wadeite-type TiK₂Si₃O₉; r2SCAN+rVV10; shear modulus G: 48 GPa; E: 121 GPa
SrLu5Al5SiO18 in P21; DFT (r2SCAN); shear modulus G: 125 GPa; E: 314 GPa
NaInP2Se6 in Fdd2; DFT (r2SCAN); shear modulus G: 8 GPa; E: 19 GPa
Zn₃Pt₂Sr₄ in C2/m; DFT (r2SCAN); shear modulus G: 17.2 GPa; E: 44.2 GPa; lateral contraction ratio ν: 0.28; density: 6.34 g/cm^3; hydrostatic bulk modulus: 33.2 GPa; universal elastic anisotropy (AU): 0.63
RhW₄Ta₅ in P4/mmm; DFT (r2SCAN); shear modulus G: 80.9 GPa; E: 220 GPa; lateral contraction ratio ν: 0.36; density: 17.4 g/cm^3; hydrostatic bulk modulus: 258 GPa; universal elastic anisotropy (AU): 0.22
MoW₃ in Cmcm; DFT (r2SCAN); shear modulus G: 152 GPa; E: 393 GPa; lateral contraction ratio ν: 0.29; density: 17 g/cm^3; hydrostatic bulk modulus: 309 GPa; universal elastic anisotropy (AU): 0.06
Ta4VFe3 in Pmmm; DFT (r2SCAN); shear modulus G: 71.9 GPa; E: 193 GPa; lateral contraction ratio ν: 0.35; density: 13.4 g/cm^3; hydrostatic bulk modulus: 208 GPa; universal elastic anisotropy (AU): 0.17
GaMg₃La₄ in P4/mmm; DFT (r2SCAN); shear modulus G: 18.5 GPa; E: 47.5 GPa; lateral contraction ratio ν: 0.29; density: 4.79 g/cm^3; hydrostatic bulk modulus: 37.0 GPa; universal elastic anisotropy (AU): 4.1
C₃H₁₆Cd₂N₂O₁₄S₃ in P-1; r2SCAN+rVV10; shear modulus G: 14.8 GPa; E: 38.2 GPa; lateral contraction ratio ν: 0.29; density: 2.87 g/cm^3; hydrostatic bulk modulus: 29.4 GPa; universal elastic anisotropy (AU): 1.6
V₂MnSbO₈ in Cmmm; r2SCAN+U; shear modulus G: 96.8 GPa; E: 255 GPa; lateral contraction ratio ν: 0.32; density: 5.45 g/cm^3; hydrostatic bulk modulus: 231 GPa; universal elastic anisotropy (AU): 2.2
TaScNi₂O₆ in R3; r2SCAN+U; shear modulus G: 83.9 GPa; E: 220 GPa; lateral contraction ratio ν: 0.31; density: 6.72 g/cm^3; hydrostatic bulk modulus: 192 GPa; universal elastic anisotropy (AU): 0.04
AlPt₄Sc₃ in P4/mmm; DFT (r2SCAN); shear modulus G: 47.4 GPa; E: 130 GPa; lateral contraction ratio ν: 0.37; density: 11.6 g/cm^3; hydrostatic bulk modulus: 160 GPa; universal elastic anisotropy (AU): 0.86
FeAgCa₂O₃Se in P4/nmm; DFT (r2SCAN); shear modulus G: 47.4 GPa; E: 122 GPa; lateral contraction ratio ν: 0.29; density: 5.12 g/cm^3; hydrostatic bulk modulus: 96.6 GPa; universal elastic anisotropy (AU): 0.44
AgMn2InTe4 in I-42m; r2SCAN+rVV10; shear modulus G: 12.5 GPa; E: 34.1 GPa; lateral contraction ratio ν: 0.37; density: 5.46 g/cm^3; hydrostatic bulk modulus: 43.2 GPa; universal elastic anisotropy (AU): 0.82
Ga₇Zn₂Mg₂ in C2/m; DFT (r2SCAN); shear modulus G: 20.2 GPa; E: 54.1 GPa; lateral contraction ratio ν: 0.34; density: 5.46 g/cm^3; hydrostatic bulk modulus: 55.7 GPa; universal elastic anisotropy (AU): 1.6
Ir₃Sc₂Y in P4/mmm; DFT (r2SCAN); shear modulus G: 63.3 GPa; E: 168 GPa; lateral contraction ratio ν: 0.33; density: 11.8 g/cm^3; hydrostatic bulk modulus: 163 GPa; universal elastic anisotropy (AU): 0.49
CaIrSn5 in P4/mmm; DFT (r2SCAN); shear modulus G: 24.8 GPa; E: 66.6 GPa; lateral contraction ratio ν: 0.34; density: 8.04 g/cm^3; hydrostatic bulk modulus: 69.9 GPa; universal elastic anisotropy (AU): 0.15
Au₃NiO₆ in P3₁21; r2SCAN+U; shear modulus G: 22 GPa; E: 59 GPa
Tm3Ru in Pnma; DFT (r2SCAN); shear modulus G: 32.8 GPa; E: 85.2 GPa; lateral contraction ratio ν: 0.30; density: 10.1 g/cm^3; hydrostatic bulk modulus: 69.6 GPa; universal elastic anisotropy (AU): 0.21
Na₄B₂O₅ in C2/c; DFT (r2SCAN); shear modulus G: 28.5 GPa; E: 73.5 GPa; lateral contraction ratio ν: 0.29; density: 2.61 g/cm^3; hydrostatic bulk modulus: 52.2 GPa; universal elastic anisotropy (AU): 1.1
ZnNi₄Zr in F-43m; DFT (r2SCAN); shear modulus G: 78 GPa; E: 205 GPa
CsCl-type TlI in Pm-3m; r2SCAN+rVV10; shear modulus G: 10.8 GPa; E: 28.0 GPa; lateral contraction ratio ν: 0.30; density: 7.50 g/cm^3; hydrostatic bulk modulus: 23.5 GPa; universal elastic anisotropy (AU): 0.18 [experiment: density 7.45 g/cm³ (cubic, calculated from crystal structure); TlI (Cmcm): bulk modulus 17.1 GPa]
Zr₂B₂C in R-3m; DFT (PBEsol); shear modulus G: 209 GPa; E: 486 GPa
Bi₂MnY₆ in P-62m; r2SCAN+rVV10; shear modulus G: 36 GPa; E: 88 GPa